First-principles data

At the rMS-RPBEl level, IrSnTe4 [P-1] shows a unit cell volume of 168.4 Å³ and a number of formula units Z of 1.